compound & space group & system & functional & interstitial carbon binding energy [eV] & relaxation volume of one C interstitial [Å³] & difference in total cell magnetic moment (with minus without one interstitial C atom) [Bohr magnetons] \\
\hline
Ta6Ni16Ge3As4 & I4/mmm & interstitial C & DFT-r2SCAN & 2.53 & 0.8 & 0.00 \\